1. GaAu$_{2}$MgSr (001) in I-4m2, half a layer of Sr termination above Au: r2SCAN tensile surface stress averaged over directions -0.1 N/m
2. SnTi$_{3}$ in Cmcm: AM05 computed band gap 0.00 eV